Zn2SiGeSb4 in I-4 | DFT-PBEsol | unit cell volume (16 atoms) 440.8 Å³
zirconium carbide (Zr3C2) in R-3c | PET-OMAD-S (machine-learned potential) | unit-cell volume (hexagonal axes, 30 atoms) 452.1 Å³ | volume per atom 15.07 Å³
barium calcium zirconium oxide (BaCaZr2O6) in Imm2 | rigid-ion Morse (force field) | unit cell volume 280.7 Å³ | number of formula units Z 2
lithium magnesium silicide (Li2MgSi) in F-43m | DFT-r2SCAN | unit-cell volume 256.5 Å³ | number of atoms in the cell 16 | volume per atom 16.03 Å³
lanthanum gadolinium oxide (LaGdO2) in R-3m | DFT-r2SCAN | unit cell volume (hexagonal axes, Z = 3) 190.9 Å³
intermetallic Mg2NiGa3 in Cmcm | PET-OMat-S (machine-learned potential) | conventional cell volume (Z = 4) 395.0 Å³ | volume per atom 16.46 Å³
C32H24N2O2 in P-1 | r²SCAN+rVV10 | conventional cell volume 546.0 Å³ | number of atoms in the cell 60
yttrium iron boride (YFe2B2) in I4/mmm | DFT-PBE | cell volume V (Z = 2) 122.7 Å³ | volume per atom 12.27 Å³
magnesium aluminum tin phosphide (MgAl2SnP4) in Pc | DFT-r2SCAN | unit cell volume (Z = 2) 361.8 Å³ | volume per atom 22.61 Å³
Na2CdSiS4 in I-42m | DFT-HSE06 | cell volume V 336.6 Å³ | number of formula units Z 2 | volume per atom 21.04 Å³
intermetallic Mn5Pt4Au in P4/mmm | DFT-r2SCAN (remark: not the ground state) | conventional cell volume 152.9 Å³ | number of formula units Z 1 | volume per atom 15.29 Å³
AlB3C3 in Pnma | DFT-r2SCAN | volume of the unit cell 248.6 Å³ | number of formula units Z 4
Ga5Al2P5Sb2 in R3m | GFN1-xTB (tight binding) | cell volume V (hexagonal axes, Z = 3) 991.5 Å³
MgZn(OH)4 in P-3m1 | HSE06+D3 | conventional cell volume 78.30 Å³ | number of formula units Z 1
Cs6RbKAu4P4 in Cm | DFT-r2SCAN | volume of the conventional unit cell 1089 Å³ | number of formula units Z 2
InI in Cmcm | PBE0 | cell volume (Z = 4) 308.4 Å³
Cd2Hg2Zn4P4BrCl3 in Fmm2 | DFT-PBEsol | unit cell volume 1576 Å³ | number of atoms in the cell 64 | volume per atom 24.63 Å³
DySI in P21/c | DFT-r2SCAN | volume of the unit cell 340.3 Å³ | number of atoms in the cell 12 | volume per atom 28.36 Å³
PdMn8 in I4/mmm | r²SCAN+rVV10 | cell volume 196.0 Å³ | number of formula units Z 2 | volume per atom 10.89 Å³
Mg3Hg2SSe4 in R3m | PET-OMAD-S (machine-learned potential) | cell volume V (hexagonal axes) 793.9 Å³ | number of atoms in the cell 30 | volume per atom 26.46 Å³
Sn4S3Se in Pmmm | WC | conventional cell volume 198.9 Å³ | number of formula units Z 1 | volume per atom 24.86 Å³
potassium zinc fluoride (K3ZnF6) in P-1 | DFT-r2SCAN | unit-cell volume 162.9 Å³ | number of formula units Z 1
intermetallic CsAu2Tl in Fm-3m | DFT-r2SCAN | volume of the unit cell (16 atoms) 502.2 Å³
intermetallic U2Ni2Sn in P4/mbm | DFT-r2SCAN | unit cell volume (10 atoms) 196.8 Å³
gallium aluminum antimonide (GaAlSb2) in R3m | DFT-r2SCAN | unit-cell volume (hexagonal axes) 350.7 Å³ | number of formula units Z 3 | volume per atom 29.22 Å³
L21 ZrNi2In | DFT-r2SCAN | unit cell volume 246.7 Å³ | number of formula units Z 4
AgAlPbTe4 in I-4 | DFT-PBEsol | unit-cell volume (Z = 2) 455.3 Å³
Sr4Ir2CdIn3 in Cm | DFT-HSE06 | cell volume 582.4 Å³ | number of formula units Z 2
NaBaZrBiO6 in P42/mmc | MACE-MPA-0+D3(BJ) (machine-learned potential) | cell volume V (20 atoms) 297.2 Å³
hexagonal magnesium diboride | WC | conventional cell volume 28.49 Å³ | number of atoms in the cell 3
intermetallic YLi3 in Fm-3m | DFT-r2SCAN | unit cell volume 378.3 Å³ | number of formula units Z 4
Sn2Ge13Si in P3m1 | GFN1-xTB (tight binding) | volume of the conventional unit cell 401.0 Å³ | number of formula units Z 1